First-principles data

r2SCAN+rVV10 gives amorphous Zr36La26Si26Ti12 oxide (remark: a learned potential made the glass) a S_vib(300 K) of 2.29 k_B per atom and a phonon zero-point energy of 74.7 meV atom⁻¹.